First-principles data

Compound  Space group  Method  Remark  Result
Li2Cu2PoO6  C2/m  r2SCAN  -  electron effective mass 0.90 mₑ
amorphous Mo72Ti16Si12  -  r2SCAN  a learned potential made the glass  harmonic specific heat at 100 K 0.178 kJ/(kg K); harmonic specific heat at 150 K 0.234 kJ/(kg K); harmonic specific heat at 200 K 0.262 kJ/(kg K); harmonic specific heat at 250 K 0.278 kJ/(kg K); harmonic specific heat at room temperature 0.287 kJ/(kg K); harmonic specific heat at 400 K 0.297 kJ/(kg K)
SrLa4Sb5  Immm  r²SCAN+rVV10  -  L* value 61; redness (a*) 4; CIE 1976 b* coordinate -6; CIELAB chroma C* 7
Y3Mg3PdAg2  P-62m  r2SCAN  -  EFG tensor eigenvalue Vzz for Y -1.44 ×10²¹ V/m²; Y quadrupolar asymmetry parameter ηQ 0.46; EFG tensor eigenvalue Vzz for Mg 0.51 ×10²¹ V/m²; Mg quadrupolar asymmetry parameter ηQ 0.37; magnitude of the Mg quadrupole coupling constant 2.47 MHz; highest pure quadrupole resonance frequency of magnesium 0.722 MHz